At the r2SCAN+rVV10 level, orthorhombic CsTl4Br5 (No. 71) shows an electron effective mass along the a axis of 0.40 m₀, an electron effective mass along the b axis of 0.44 m₀ and an electron effective mass along the c axis of 1.3 m₀.
At the r2SCAN+rVV10 level, monoclinic SrHg2Cl6 (No. 12) shows an effective mass of conduction electrons along a direction inclined 4° to the reciprocal lattice vector a* of 0.41 m₀, an electron effective mass along the b axis of 0.45 m₀ and an electron m* at 4° relative to the c axis of 0.75 m₀.
At the r2SCAN+rVV10 level, orthorhombic Cs2CaTe2 (No. 72) shows an electron effective mass along the c axis of 0.28 m₀, an electron effective mass along the a axis of 0.32 m₀ and an electron effective mass along the b axis of 0.37 m₀.
At the r2SCAN+rVV10 level, orthorhombic CsNaPtP2 (No. 63) shows an electron effective mass along the c axis of 0.088 m₀, an electron effective mass along the a axis of 0.59 m₀ and an electron effective mass along the b axis of 0.92 m₀.
At the DFT-r2SCAN level, Ca2YSbO6 (R-3) shows a conduction-band effective mass parallel to the ab plane of 0.49 m₀ and an electron effective mass along the c axis of 0.43 m₀.
At the r2SCAN+rVV10 level, monoclinic Ag2CdSnSeS3 (No. 8) shows an electron effective mass along the a axis of 0.11 m₀, an electron effective mass along the b axis of 0.12 m₀ and an electron effective mass perpendicular to the ab plane of 0.14 m₀.
At the DFT-r2SCAN level, tetragonal CsNa2Cd2F7 (No. 139) shows a conduction-band effective mass parallel to the ab plane of 0.48 m₀ and an electron effective mass along the c axis of 0.54 m₀.
At the DFT-r2SCAN level, tetragonal EuV2PoO8 (No. 119) shows a conduction-band effective mass parallel to the ab plane of 11 m₀ and an electron effective mass along the c axis of 1.5 m₀.
At the r2SCAN+rVV10 level, monoclinic NiZrSnS3 (No. 11) shows an electron effective mass along the b axis of 0.70 m₀, an effective mass of conduction electrons along a direction inclined 7° to the reciprocal lattice vector a* of 1.2 m₀ and an electron m* at 7° relative to the c axis of 1.5 m₀.
At the DFT-r2SCAN level, monoclinic Tl2Rh2SnO6 (No. 12) shows an electron m* at 6° relative to [10−1] of 0.48 m₀, an electron effective mass along the b axis of 0.49 m₀ and an electron m* at 7° relative to [101] of 0.93 m₀.
According to DFT-r2SCAN, triclinic Gd6CrSi2S14 (No. 1) has an effective mass of conduction electrons along a direction inclined 7° to the reciprocal lattice vector a* of 3.4 m₀, an electron m* at 8° relative to [01−1] of 5.2 m₀ and an electron m* at 5° relative to [011] of 16 m₀.
At the r2SCAN+rVV10 level, K3La2ErSe6 (C2/m) shows an electron effective mass along the b axis of 0.59 m₀, an electron m* at 5° relative to the a axis of 0.60 m₀ and an electron effective mass at 5° from c* of 0.71 m₀.
At the r2SCAN+rVV10 level, As2TeSe2 (R-3m) shows a conduction-band effective mass parallel to the ab plane of 0.083 m₀ and an electron effective mass along the c axis of 0.15 m₀.
At the DFT-r2SCAN level, hexagonal ErAl3C3 (No. 194) shows a conduction-band effective mass parallel to the ab plane of 0.26 m₀ and an electron effective mass along the c axis of 0.60 m₀.
According to DFT-r2SCAN, tetragonal CaCuO2 (No. 123) has a conduction-band effective mass parallel to the ab plane of 0.55 m₀ and an electron effective mass along the c axis of 3.8 m₀.
According to r2SCAN+U, Li2MnV(PO4)2(OH)2 (P-1) has an electron m* at 11° relative to [111] of 15 m₀.